First-principles data

HSE06 gives Co3RhAs4P4 (space group P1) a V/N of 14 Å³/atom.
PET-OMat-S (machine-learned potential) predicts that Ca2Fe2N3 (space group C2/m) has a V/N of 13 Å³/atom.